Calculated properties

r²SCAN gives CaMg2S3 (Immm) a unit cell volume of 233.5 Å³ and a number of formula units Z of 2. OFR2 predicts that Ta3Ag (Pm-3n) has a unit-cell volume (8 atoms) of 139.6 Å³. PBE predicts that strontium disilicide (SrSi2) (P4_332) has a unit cell volume (12 atoms) of 282.1 Å³. r²SCAN predicts that RbTaF6 (Fm-3m) has a volume of the conventional unit cell of 840.7 Å³ and a number of formula units Z of 4. r²SCAN gives Cu4MoO5 (P42_12) a cell volume V (Z = 2) of 259.6 Å³. PET-OMAD-S (machine-learned potential) gives CaGa2P2 (P6_3/mmc) a unit-cell volume (Z = 2) of 205.4 Å³. PBE gives Sc3YAl2N6 (C2) a volume of the unit cell (24 atoms) of 271.6 Å³. r2SCAN+rVV10 predicts that CaZn2As2 (P-3m1) has a unit-cell volume (Z = 1) of 102.7 Å³.